Computed values

With r²SCAN, we obtain for AlGaO3 (I-4m2) a volume of the unit cell of 97.90 Å³ and a number of atoms in the cell of 10.

With PET-MAD-S 1.6 (machine-learned potential), we obtain for silicon diselenide (I-42d) a unit-cell volume (12 atoms) of 313.8 Å³ and a volume per atom of 26.15 Å³.